With DFT-LDA, we obtain for FeAlSn (space group I4mm) (remark: other calculations of this phase find no net moment) a total magnetic moment of 0.97 μB/formula unit.